We ran r2SCAN on AuMn2Pd2 (space group C2/m) and found that its sizes of spin moments (with spin-orbit coupling, Mn) is 4.12 μB.